Computed values

Crystal & Symmetry & Functional & Mean electronic permittivity \\
\hline
La3Ga5O12 & Ia-3d & r2SCAN & 3.99 \\
Ba₃GeO₅ & R3m & r2SCAN & 3.37 \\
Hg₃BeTe₄ & P4̄3m & r2SCAN+rVV10 and r2SCAN & 11.56 \\